Simulation summary

compound, space group, functional, mean local plus induced spin moment per Ti atom [μ_B]
Ti2Si2O7, C2/m, r²SCAN+U, 1